Simulation summary

r²SCAN+rVV10 predicts that Ge₅As₂Te₈ [P3̄m1, #164] has a magnetization M of 0.00 μB per atom. r2SCAN predicts that Na4PbTi3(CN2)8 [R-3m] (remark: the magnetic order is undecided) has a magnetization M of 0.06 μB per atom. r2SCAN gives NaLiRhCl₆ [P3̄1c, #163] a magnetization M of 0.11 μB per atom. r²SCAN+U+rVV10 gives NiVBr₆ [P3̄1m, #162] a magnetization M of 0.38 μB per atom. r²SCAN+rVV10 predicts that CsCe₂S₆ [Immm, #71] has a magnetization M of 0.11 μB per atom. r2SCAN gives Rh₂SbO₆ [P4₂/mnm, #136] a magnetization M of 0.11 μB per atom. MS0 predicts that NbVFe [Imma, #74] (+2.4% biaxial strain in the (010) plane) has a magnetization M of 0.23 μB per atom. MS1 predicts that Ru₂Ir₉Co [P4/mmm, #123] (-2.4% biaxial strain in the (001) plane) (remark: doubtful) has a magnetization M of 0.11 μB per atom. r2SCAN gives Zr₄CoNiP₂ [Pm, #6] a magnetization M of 0.00 μB per atom. r2SCAN gives Sc₆WO₁₂ [R3̄, #148] a magnetization M of 0.00 μB per atom. r2SCAN predicts that Ra₂Pd₂Au [Cmmm, #65] has a magnetization M of 0.00 μB per atom. HSE12s gives BaEu₂Cu₆Al₃ [C2/m, #12] (+1.2% biaxial strain in the (010) plane) a magnetization M of 1.27 μB per atom. r2SCAN predicts that Sc₅HfIn₂ [Pbam, #55] has a magnetization M of 0.54 μB per atom. HSE06+D3 gives ordered InAs₀.₂₅P₀.₇₅ [I4̄2m, #121] a magnetization M of 0.00 μB per atom. r²SCAN+U predicts that FeHP₂O₇ [P2₁/c, #14] has a magnetization M of 0.00 μB per atom. r2SCAN gives Ba₂MnZn₂As₂O₂ [I4/mmm, #139] (spins alternating (001) planes) a magnetization M of 0.00 μB per atom. HSE06 gives CmS2 [P21/m] a magnetization M of 0.00 μB per atom. r²SCANh predicts that aeschynite-type CaTa₂O₆ has a magnetization M of 0.00 μB per atom. r²SCAN+rVV10 gives K₂MnSe₂ [Ibam, #72] a magnetization M of 0.00 μB per atom. r²SCAN+U+rVV10 predicts that Cu2AuBr8 [C2/m] has a magnetization M of 0.09 μB per atom. r2SCAN predicts that Mo2Ni3Pt3 [Immm] has a magnetization M of 0.14 μB per atom. r²SCAN+U+rVV10 gives Cr₃SeBr₇ [P3m1, #156] a magnetization M of 0.82 μB per atom. r2SCAN predicts that Sr₂NiPd [P6₃/mmc, #194] has a magnetization M of 0.07 μB per atom. PBEsol gives ordered Hf₀.₄Zr₀.₆Ge [R3̄m, #166] a magnetization M of 0.00 μB per atom. r2SCAN predicts that NiZr₂N₂Se₂ [R3̄m, #166] has a magnetization M of 0.00 μB per atom. r2SCAN gives YNi₄Cu [Cmmm, #65] a magnetization M of 0.14 μB per atom. r²SCAN+rVV10 gives K₂SrPaS₄ [P2/m, #10] a magnetization M of 0.12 μB per atom. r2SCAN gives NaCe₂Se₄ [I4̄2d, #122] a magnetization M of 0.00 μB per atom. r2SCAN gives matlockite-type BaClF a magnetization M of 0.00 μB per atom. r²SCAN+rVV10 gives Mg2BN2F [R-3m] a magnetization M of 0.00 μB per atom. r2SCAN predicts that V8CrAl2 [C2/m] has a magnetization M of 0.00 μB per atom. r2SCAN gives CuMgP₄O₁₂ [C2/c, #15] a magnetization M of 0.06 μB per atom.